Calculated properties

| crystal | space group | method | remark | result |
|---|---|---|---|---|
| FeScO3 | R32 | rigid-ion Morse (force field) | not the ground state | unit cell volume (hexagonal axes, Z = 6) 322.1 Å³ |
| Li2Fe(AsO4)(CO3) | P21/m | r2SCAN+U | - | unit cell volume (24 atoms) 281.5 Å³; volume per atom 11.73 Å³ |
| CuNi5In2 | Amm2 | DFT-r2SCAN | - | unit cell volume (16 atoms) 205.0 Å³ |
| YNiBO4 | Pnma | r2SCAN+U | - | unit cell volume 296.0 Å³; number of formula units Z 4 |
| Cs2RbScF6 | Fm-3m | DFT-PBEsol | - | unit cell volume 809.5 Å³; number of formula units Z 4 |
| K3TaO8 | I-42m | WC | - | unit cell volume 354.3 Å³; number of atoms in the cell 24 |
| CsCaSb | P4/nmm | HSE06+D3 | - | unit cell volume (Z = 2) 242.6 Å³; volume per atom 40.43 Å³ |
| Sc2SnP | Cmcm | PET-OMat-S (machine-learned potential) | - | unit cell volume 345.1 Å³; number of formula units Z 4; volume per atom 21.57 Å³ |
| LaB2C4 | C2/c | DFT-r2SCAN | - | unit cell volume 338.2 Å³; number of atoms in the cell 28 |
| Ba2MnO3 | C2/c | rigid-ion Morse (force field) | not the ground state | unit cell volume 877.8 Å³; number of atoms in the cell 48 |
| Li2BaSn | Pmmn | DFT-r2SCAN | - | unit cell volume 227.6 Å³; number of formula units Z 2; volume per atom 28.45 Å³ |
| ScHf2Ir3 | P4/mmm | DFT-r2SCAN | - | unit cell volume (6 atoms) 102.7 Å³ |
| Pb2Sb2Te4S | P-3m1 | r2SCAN+rVV10 | - | unit cell volume (9 atoms) 284.8 Å³ |
| Mg2ZnN2 | C2/m | DFT-r2SCAN | - | unit cell volume 265.2 Å³; number of atoms in the cell 20 |
| HfTaC2 | P4/mmm | PET-OMAD-S (machine-learned potential) | - | unit cell volume (4 atoms) 46.00 Å³ |
| Fe14CoRu | Cmmm | DFT-r2SCAN | - | unit cell volume 381.1 Å³; number of formula units Z 2; volume per atom 11.91 Å³ |